Calculated properties

1. Cs2SbBr6Cl (space group Fm-3m): r2SCAN+rVV10 average electron effective mass 0.24 m_0
2. Al4Ga2La (space group Cmmm), (100) surface, 10.6-Å-thick slab: HSE06 (remark: doubtful: it includes the strain energy of another functional's geometry) surface energy per unit area 0.87 J m-2
3. AgAcOSe (space group P4/nmm), under biaxial strain of +1.5% in the (110) plane, other dimensions fixed: HLE17 calculated lowest direct band-gap energy E_dir 1.844 eV
4. CaCuO5As (space group P2_12_12_1): r²SCAN Vzz at the Ca nucleus -2.53 ×10²¹ V/m², quadrupole asymmetry parameter for calcium 0.49, modulus of the calcium nuclear quadrupole coupling e²Qq/h 2.50 MHz, frequency of the uppermost Ca NQR line 0.522 MHz, Vzz at the Cu nucleus -18.9 ×10²¹ V/m², quadrupole asymmetry parameter for copper 0.22
5. RhAuS2 (space group R-3m), electrons as charge carriers: r2SCAN + spin-orbit coupling (remark: The undoped crystal's own electrons and holes change the coefficient by 10 μV/K or more up to 10¹⁹ per cm³ at 900 K, and the second set's often at heavier doping and lower temperature too. Those values hang on the gap, and on giving electrons and holes the same relaxation time. r2SCAN usually makes a gap too narrow. HSE06 gives these bands a gap of 1.53 eV) Seebeck coefficient (1e+18 cm⁻³ doping, 600 K) -620 μV/K, Seebeck coefficient (1e+19 cm⁻³ doping, 600 K) -424 μV/K, Seebeck coefficient (1e+20 cm⁻³ doping, 600 K) -233 μV/K, Seebeck coefficient (1e+21 cm⁻³ doping, 600 K) -85 μV/K
6. AlB2NSb2 (space group P3m1): r²SCAN DOS within ~0.2 eV of EF 0.051 states/eV per atom, polycrystalline shear modulus in the Voigt-Reuss-Hill approximation 78.19 GPa, polycrystalline Young's modulus (Hill) 190.5 GPa, single-crystal elastic constant C11 236.2 GPa, single-crystal elastic constant C12 59.83 GPa, single-crystal elastic constant C13 37.87 GPa
7. MoZnN2 (space group P6_3mc), neutral molybdenum vacancy, 32-atom supercell, elemental reference states: r2SCAN-L (remark: doubtful: it includes the strain energy of another functional's geometry) energy of formation 6.60 eV
8. Y4HfN5 (space group I4): r²SCAN 450 nm reflectance 23 %, 550 nm reflectance 13 %, 633 nm reflectance 5 %, 650 nm reflectance 4 %
9. Y5Te7 (space group C2/m): r2SCAN+rVV10 rigidity modulus 27 GPa, modulus of elasticity in tension 69 GPa
10. V3CrSe8 (space group R-3m): r2SCAN+rVV10 Bader partial charge averaged over Cr sites 1.17 e, Bader partial charge averaged over V sites 1.41 e, Bader partial charge averaged over Se sites -0.68 e
11. Mo2FeTe4 (space group P1): HSE06 calculated VBM–CBM gap 0.00 eV
12. LaSiBO5 stillwellite (space group P3_1), germanium atom occupying a boron lattice site, in the growth environment that most promotes this defect: r2SCAN with HSE06 band edges formation energy at the VBM for charge state 0 2.26 eV, formation energy at the VBM for charge state -1 5.65 eV
13. Al2InN3 (space group I-4m2): PBEsol average volume per atom 12.0 Å^3/atom
14. InAgSe2 (space group R3m), hole-type charge carriers: r2SCAN + spin-orbit coupling (remark: The undoped crystal's own electrons and holes change the coefficient by 10 μV/K or more up to 10²⁰ per cm³ at 300 K, up to 10²¹ at 600 K and up to 10²¹ at 900 K, and the second set's often at heavier doping and lower temperature too. Those values, of which some even have their sign reversed, hang on the overlap, and on giving electrons and holes the same relaxation time. r2SCAN can close a real gap. HSE06 gives these bands no gap) Seebeck coefficient (1e+18 cm⁻³ doping, 900 K) -17 μV/K, Seebeck coefficient (1e+19 cm⁻³ doping, 900 K) -16 μV/K, Seebeck coefficient (1e+20 cm⁻³ doping, 900 K) -7 μV/K, Seebeck coefficient (1e+21 cm⁻³ doping, 900 K) 62 μV/K
15. Ti2HfSiC4 (space group P3m1), (11-20) surface, 8.4-Å-thick slab: r2SCAN+rVV10 surface electron affinity (EA) 3.02 eV
16. Au2CuLa (space group I4/mmm): PET-OMat-S (machine-learned potential) average volume per atom 21.8 Å^3/atom
17. amorphous germanium-selenium-sulfur (12 at.% Ge, 54 at.% Se and 34 at.% S): r2SCAN with HSE06's shift (remark: a learned potential made the glass; this method failed a lab check: Tauc gap, between like materials) calculated Tauc gap 1.773 eV
18. BaSO4 (space group Pnma): r²SCAN E_form -2.45 eV atom⁻¹ [experimental value: formation enthalpy = -1464.4 kJ/mol (298 K)]
19. Bi4AuPt2 (space group Fd-3m): r2SCAN+rVV10 E_form -0.13 eV atom⁻¹
20. TiRb2F5 (space group Immm): HSE06 calculated VBM–CBM gap 3.31 eV
21. InTiHfN (space group P-3m1): r²SCAN Hf-5d N(EF) per eV per Hf atom 0.40, Ti-3d N(EF) per eV per Ti atom 1.01, In-5s N(EF) per eV per In atom 0.013, In-5p N(EF) per eV per In atom 0.13, N-2p N(EF) per eV per N atom 0.041
22. Ti6Si2BC (space group C2/m), +2% biaxial strain in the (001) plane: r2SCAN+rVV10 calculated VBM–CBM gap 0.00 eV
23. PrNa3I6 (space group C2): r2SCAN+rVV10 shifted to the HSE06 gap principal refractive index at 589 nm (axis nearly normal to the ab plane) 2.00, principal refractive index at 589 nm (9° from a) 2.00, index of refraction along b at a wavelength of 589 nm 2.01
24. CrB4(101)/ErMg(110) interface: r2SCAN+rVV10 work of separation per unit area 3.21 J m-2, smallest cross-interface atomic separation 2.36 Å, contact potential difference Φ(CrB4) − Φ(ErMg) 1.52 eV